First-principles data

[r2SCAN] V3As2 (110) in P4/m, No. 83, outermost layer a half-occupied layer of V, subsurface 2 As: WF = 3.85 eV
[r²SCAN+rVV10] ZrSe2 on GaTe: binding energy Eb = 12.9 meV Å⁻², interlayer spacing = 3.62 Å, interface dipole potential step = 0.142 eV